formula, space group, case, theory, remark, result
VPbO3Cl, Pnma, electrons in the conduction band, r2SCAN + SOC, -, peak thermoelectric power factor per relaxation time at room temperature 8.6 ×10¹⁰ W/(m K² s); peak thermoelectric power factor per relaxation time at 600 K 9.5 ×10¹⁰ W/(m K² s); peak thermoelectric power factor per relaxation time at 900 K 8.7 ×10¹⁰ W/(m K² s)
RbBO2, R-3c, electrons, HSE06 + SOC, -, peak thermoelectric power factor per relaxation time at room temperature 3.1 ×10¹⁰ W/(m K² s); peak thermoelectric power factor per relaxation time at 600 K 8.6 ×10¹⁰ W/(m K² s); peak thermoelectric power factor per relaxation time at 900 K 15 ×10¹⁰ W/(m K² s)
strontium gallium tantalate, I4/m, p-type carriers, HSE06 + SOC, -, peak thermoelectric power factor per relaxation time at room temperature 29 ×10¹⁰ W/(m K² s); peak thermoelectric power factor per relaxation time at 600 K 59 ×10¹⁰ W/(m K² s); peak thermoelectric power factor per relaxation time at 900 K 76 ×10¹⁰ W/(m K² s)
BaBPO5, P3221, electrons, HSE06 + SOC, -, peak thermoelectric power factor per relaxation time at room temperature 2.9 ×10¹⁰ W/(m K² s); peak thermoelectric power factor per relaxation time at 600 K 7.9 ×10¹⁰ W/(m K² s); peak thermoelectric power factor per relaxation time at 900 K 13 ×10¹⁰ W/(m K² s)
Sn2P2S6, Pc, electrons, HSE06 + SOC, -, peak thermoelectric power factor per relaxation time at room temperature 8.2 ×10¹⁰ W/(m K² s); peak thermoelectric power factor per relaxation time at 600 K 17 ×10¹⁰ W/(m K² s); peak thermoelectric power factor per relaxation time at 900 K 23 ×10¹⁰ W/(m K² s)
delafossite AgLuO2, -, electrons in the conduction band, HSE06 + SOC, -, peak thermoelectric power factor per relaxation time at room temperature 3.5 ×10¹⁰ W/(m K² s); peak thermoelectric power factor per relaxation time at 600 K 9.5 ×10¹⁰ W/(m K² s); peak thermoelectric power factor per relaxation time at 900 K 17 ×10¹⁰ W/(m K² s)
kilchoanite (tricalcium disilicate), -, p-type carriers, r2SCAN + SOC, "The holes are so heavy that they may hop rather than move in bands, which the calculation assumes", peak thermoelectric power factor per relaxation time at room temperature 4.8 ×10¹⁰ W/(m K² s); peak thermoelectric power factor per relaxation time at 600 K 6.4 ×10¹⁰ W/(m K² s); peak thermoelectric power factor per relaxation time at 900 K 7.1 ×10¹⁰ W/(m K² s)
SnGa4O7, Pmn21, p-type carriers, r2SCAN + SOC, -, peak thermoelectric power factor per relaxation time at room temperature 12 ×10¹⁰ W/(m K² s); peak thermoelectric power factor per relaxation time at 600 K 20 ×10¹⁰ W/(m K² s); peak thermoelectric power factor per relaxation time at 900 K 21 ×10¹⁰ W/(m K² s)
CaSr2Se3, P-3m1, p-type carriers, r2SCAN + SOC, -, peak thermoelectric power factor per relaxation time at room temperature 6.1 ×10¹⁰ W/(m K² s); peak thermoelectric power factor per relaxation time at 600 K 15 ×10¹⁰ W/(m K² s)
BiTeSe, C2/m, electrons, HSE06 + SOC, -, peak thermoelectric power factor per relaxation time at room temperature 11 ×10¹⁰ W/(m K² s); peak thermoelectric power factor per relaxation time at 600 K 45 ×10¹⁰ W/(m K² s); peak thermoelectric power factor per relaxation time at 900 K 82 ×10¹⁰ W/(m K² s)
BaAl2Si2O8, P21/c, holes, r2SCAN + SOC, "The holes are so heavy that they may hop rather than move in bands, which the calculation assumes", peak thermoelectric power factor per relaxation time at room temperature 2.3 ×10¹⁰ W/(m K² s); peak thermoelectric power factor per relaxation time at 600 K 3.3 ×10¹⁰ W/(m K² s); peak thermoelectric power factor per relaxation time at 900 K 3.6 ×10¹⁰ W/(m K² s)
Bi2Ti2O7, C2/m, holes, HSE06 + SOC, -, peak thermoelectric power factor per relaxation time at room temperature 8.5 ×10¹⁰ W/(m K² s); peak thermoelectric power factor per relaxation time at 600 K 20 ×10¹⁰ W/(m K² s); peak thermoelectric power factor per relaxation time at 900 K 29 ×10¹⁰ W/(m K² s)
Dion–Jacobson phase Nb3Sr2CsO10, -, p-type carriers, r2SCAN + SOC, -, peak thermoelectric power factor per relaxation time at room temperature 20 ×10¹⁰ W/(m K² s); peak thermoelectric power factor per relaxation time at 600 K 37 ×10¹⁰ W/(m K² s); peak thermoelectric power factor per relaxation time at 900 K 46 ×10¹⁰ W/(m K² s)
strontium metaniobate, Pbam, electrons in the conduction band, r2SCAN + SOC, -, peak thermoelectric power factor per relaxation time at room temperature 5.9 ×10¹⁰ W/(m K² s); peak thermoelectric power factor per relaxation time at 600 K 16 ×10¹⁰ W/(m K² s); peak thermoelectric power factor per relaxation time at 900 K 24 ×10¹⁰ W/(m K² s)
Cd2Ru(CN)6, P-31m, holes, HSE06 + SOC, -, peak thermoelectric power factor per relaxation time at room temperature 7.8 ×10¹⁰ W/(m K² s); peak thermoelectric power factor per relaxation time at 600 K 15 ×10¹⁰ W/(m K² s); peak thermoelectric power factor per relaxation time at 900 K 18 ×10¹⁰ W/(m K² s)
2H delafossite copper gallium oxide, -, p-type carriers, HSE06 + SOC, -, peak thermoelectric power factor per relaxation time at room temperature 48 ×10¹⁰ W/(m K² s); peak thermoelectric power factor per relaxation time at 600 K 86 ×10¹⁰ W/(m K² s); peak thermoelectric power factor per relaxation time at 900 K 110 ×10¹⁰ W/(m K² s)
ZrHfSrBaO6, P21, electrons in the conduction band, r2SCAN + SOC, -, peak τ-scaled power factor σS²/τ at room temperature under the constraint abs(S) ≥ 100 μV K⁻¹ 9.1 ×10¹⁰ W/(m K² s)
Mo3Sc2Si4, Pnma, electrons in the conduction band, r2SCAN + SOC, "The undoped crystal's own electrons and holes change the coefficient by 10 μV/K or more up to 10²¹ per cm³ at 300 K, up to 10²¹ at 600 K and up to 10²¹ at 900 K, and the second set's often at heavier doping and lower temperature too. Those values, of which some even have their sign reversed, hang on the overlap, and on giving electrons and holes the same relaxation time. HSE06 gives these bands no gap", peak thermoelectric power factor per relaxation time at room temperature 7.0 ×10¹⁰ W/(m K² s); peak thermoelectric power factor per relaxation time at 600 K 7.1 ×10¹⁰ W/(m K² s); peak thermoelectric power factor per relaxation time at 900 K 5.5 ×10¹⁰ W/(m K² s)
ScCuSrS3, Cmcm, electrons in the conduction band, HSE06 + SOC, -, peak thermoelectric power factor per relaxation time at room temperature 3.9 ×10¹⁰ W/(m K² s); peak thermoelectric power factor per relaxation time at 600 K 11 ×10¹⁰ W/(m K² s); peak thermoelectric power factor per relaxation time at 900 K 21 ×10¹⁰ W/(m K² s)
beta-zinc oxalate, -, electrons in the conduction band, r2SCAN + SOC, -, peak thermoelectric power factor per relaxation time at room temperature 23 ×10¹⁰ W/(m K² s); peak thermoelectric power factor per relaxation time at 600 K 35 ×10¹⁰ W/(m K² s); peak thermoelectric power factor per relaxation time at 900 K 37 ×10¹⁰ W/(m K² s)
InRbTe2, I4/mcm, p-type carriers, HSE06 + SOC, -, peak τ-scaled power factor σS²/τ at room temperature under the constraint abs(S) ≥ 100 μV K⁻¹ 7.6 ×10¹⁰ W/(m K² s)
Cs3B6H12S4Br, P63mc, p-type carriers, r2SCAN + SOC, "The holes are so heavy that they may hop rather than move in bands, which the calculation assumes", peak thermoelectric power factor per relaxation time at room temperature 2.7 ×10¹⁰ W/(m K² s); peak thermoelectric power factor per relaxation time at 600 K 2.5 ×10¹⁰ W/(m K² s); peak thermoelectric power factor per relaxation time at 900 K 2.8 ×10¹⁰ W/(m K² s)
Rh3YSi2, P6/mmm, p-type carriers, HSE06 + SOC, -, peak thermoelectric power factor per relaxation time at room temperature 0.027 ×10¹⁰ W/(m K² s)
alpha-boron, R-3m, p-type carriers, r2SCAN + SOC, -, peak thermoelectric power factor per relaxation time at room temperature 4.3 ×10¹⁰ W/(m K² s); peak thermoelectric power factor per relaxation time at 600 K 14 ×10¹⁰ W/(m K² s); peak thermoelectric power factor per relaxation time at 900 K 28 ×10¹⁰ W/(m K² s)